Calculated properties

According to r²SCAN, LaNi3PdB (P6/mmm) has an interband ε2 at 3 eV of 14 and an interband ε2 at 5 eV of 7.5. At the r²SCAN level, YNi2Zn9 (I4_1/amd) shows an interband ε2 at 0.5 eV of 124, an interband ε2 at 0.75 eV of 54, an interband ε2 at 1 eV of 34, an interband ε2 at 1.25 eV of 29, an interband ε2 at 1.5 eV of 25 and an interband ε2 at 2 eV of 21. At the r²SCAN level, SrAg2Ga (Pnma) shows an interband ε2 at 0.5 eV of 52, an interband ε2 at 0.75 eV of 41, an interband ε2 at 1 eV of 45, an interband ε2 at 1.25 eV of 30, an interband ε2 at 1.5 eV of 28 and an interband ε2 at 2 eV of 22. According to r²SCAN, ScAu4 (I4/m) has an interband ε2 at 3 eV of 13 and an interband ε2 at 5 eV of 7.3. According to r²SCAN, SrPt4B (P6/mmm) has an interband ε2 at 3 eV of 13 and an interband ε2 at 5 eV of 5.3. According to r²SCAN, V4Ru5Ir (C2/m) has an interband ε2 at 0.5 eV of 72, an interband ε2 at 0.75 eV of 61, an interband ε2 at 1 eV of 50, an interband ε2 at 1.25 eV of 55, an interband ε2 at 1.5 eV of 56 and an interband ε2 at 2 eV of 52. According to r²SCAN, FePd3Cu2 (P4/mmm) has an interband ε2 at 0.5 eV of 28, an interband ε2 at 0.75 eV of 37, an interband ε2 at 1 eV of 41, an interband ε2 at 1.25 eV of 46, an interband ε2 at 1.5 eV of 39 and an interband ε2 at 2 eV of 22. According to r²SCAN, SrPt5P2 (Immm) has an interband ε2 at 0.5 eV of 61, an interband ε2 at 0.75 eV of 41, an interband ε2 at 1 eV of 30, an interband ε2 at 1.25 eV of 21, an interband ε2 at 1.5 eV of 16 and an interband ε2 at 2 eV of 14.